Calculated properties

r²SCAN run on La₄Ir₂Ge in I4̄2d, 193Ir nuclear gamma resonance (NGR) spectrum finished: isomer shift against Ir metal (Ir) = 3.01 mm/s
r²SCAN run on Mo₄N₃ in Imm2 finished: volume = 10.8 Å³/atom
HSE06 run on CaMnRhP₂ in I4̄m2, ε_[100] = -1%, uniaxial finished: lowest optical phonon at the zone centre (negative if imaginary) = 181.7 cm⁻¹
r²SCAN run on ZrVCoSi₂ in I4̄m2 finished: density = 5.797 g/cm³, mean distance to the nearest neighbour = 2.460 Å, mean distance from V to its 8 nearest neighbours = 2.519 Å
r²SCAN run on MoFe₅ in F4̄3m finished: log moment slope with log volume = 1.22, hydrostatic bulk modulus = 150 GPa
r2SCAN+rVV10 run on HgSnSe in Cmcm finished: band centre from the Fermi level (filled shells, Se 4p) = -3.15 eV
r²SCAN run on Rh₂HfIn in P4/mmm finished: permittivity at 633 nm (ε1) = 5.5, permittivity at 633 nm (ε2) = 19
PET-OMat-S (machine-learned potential) run on SrAu₄P₂ in R3̄m finished: lowest optical phonon at the zone centre (negative if imaginary) = -58.83 cm⁻¹
r²SCAN run on B2 CoGa in Pm3̄m finished: colour CIELAB (L*) = 74
r²SCAN run on ZnScGaO₄ in R3m, at 600 kelvin finished: median free path (heat carriers) = 27 nm, median speed (heat carriers) = 3.4 km/s, median lifetime (heat carriers) = 7.6 ps
r²SCAN run on Zr₃W₂N₈ in Cmce, (131) facet finished: surface ionization energy = 5.91 eV
PBEsol0 run on NaCuHgSnSSe₃ in P1 finished: calculated smallest direct gap = 1.515 eV
r²SCAN run on CaBiIn₂O₆ in R3 finished: energy above hull = 61 meV/atom, cohesive energy = 4.50 eV/atom, density = 6.92 g/cm³, formation energy with spin-orbit coupling = -1.829 eV/atom
r2SCAN+rVV10 run on amorphous Ge33As8Te59 (remark: a learned potential made the glass) finished: density = 5.373 g/cm³, Young's modulus = 23.818 GPa, mean coordination = 2.760, mean bond length = 2.654 Å, formation energy = 0.059 eV/atom
r2SCAN+U run on Cr₂NbO₆ in P4̄2₁m finished: volume = 10.4 Å³/atom
PBEsol run on Sr₅BiAs₂ in I4/mcm, neutral vacant Sr site (3-fold site), supercell size: 32 atoms, reference: pure elements finished: defect formation energy = 1.75 eV
r²SCAN run on Pd₂Ga₂Al in P3̄m1 finished: energy of formation = -0.64 eV/atom
r²SCAN run on VSi₂ in F222, (102) facet finished: surface energy = 2.12 J/m2
HSE06+D3 run on N in C2/c, external pressure of 4 GPa finished: volume = 14.9 Å³/atom
r2SCAN+SOC run on SrNb₂O₃(PO₄)₂ in R3̄m, free holes finished: Seebeck coefficient at 300 K (doping 1e+18 per cm³) = 752 μV/K, Seebeck coefficient at 300 K (doping 1e+19 per cm³) = 554 μV/K, Seebeck coefficient at 300 K (doping 1e+20 per cm³) = 356 μV/K, Seebeck coefficient at 300 K (doping 1e+21 per cm³) = 157 μV/K
r²SCAN run on Ti₅Si₂As in I4/mcm finished: reflectance (450 nm) = 45 %, reflectance (550 nm) = 50 %, reflectance (633 nm) = 48 %, reflectance (650 nm) = 48 %
r²SCAN run on La5Si3N9 in Cmce finished: elastic constant (C44) = 75.7 GPa, elastic constant (C55) = 64.8 GPa, elastic constant (C66) = 86.2 GPa
r2SCAN+rVV10 run on Mg₅MnSb₄ in P3m1 finished: sizes of spin moments (with spin-orbit coupling, Mn) = 4.28 μB
r²SCAN run on 9R Na in R3̄m finished: bulk modulus = 8 GPa; vs experiment: Na (bcc, Im-3m): bulk modulus = 6.4 GPa